Compound; Space group; Method; Remark; Result
MoSnSi; P3212; r2SCAN; -; volume of the conventional unit cell (Z = 3) 147.9 Å³
AlTa7N8; Fm-3m; r2SCAN; -; "volume of the conventional unit cell 663.7 Å³; number of formula units Z 4"
K3Ag3As2; R-3m; PBEsol; doubtful: two programs disagree under PBEsol; cell volume V (hexagonal axes, Z = 3) 644.4 Å³
Nb4Sn3; I-43d; r2SCAN; -; "volume of the conventional unit cell 569.0 Å³; number of formula units Z 4"
FePd2Se2; Ibam; r2SCAN; -; "unit cell volume (Z = 4) 333.6 Å³; volume per atom 16.68 Å³"
CsTl3I4; R-3m; r2SCAN; -; unit-cell volume (hexagonal axes, Z = 3) 1133 Å³
WPt; Pmma; EAM (force field); -; unit cell volume (Z = 2) 67.03 Å³
FeSiO3; C2/c; r²SCAN+U; -; "unit cell volume (Z = 8) 446.4 Å³; volume per atom 11.16 Å³"
Cd3HgSTe3; P3m1; HSE06; -; "conventional cell volume 262.1 Å³; number of formula units Z 1; volume per atom 32.77 Å³"
Mg7ScRh2Ag6; I4mm; LDA; -; cell volume V (Z = 2) 524.4 Å³
CsKZn2P2; P-3m1; vdW-DF; -; "unit cell volume (6 atoms) 167.8 Å³; volume per atom 27.97 Å³"
Ni6SnSe2; I-4m2; r²SCAN+rVV10; -; "unit cell volume 252.9 Å³; number of formula units Z 2; volume per atom 14.05 Å³"
cubic potassium niobium oxide; -; LDA; -; "cell volume 61.80 Å³; number of formula units Z 1; volume per atom 12.36 Å³"
Pd2GaTe; P21/c; r²SCAN+rVV10; -; volume of the unit cell (Z = 4) 299.4 Å³
BaFe2P2O8; R-3; r2SCAN; -; conventional cell volume (hexagonal axes, Z = 3) 477.4 Å³
LiCuO2; Pmmm; r²SCAN+U; -; "unit cell volume 110.8 Å³; number of formula units Z 2; volume per atom 13.85 Å³"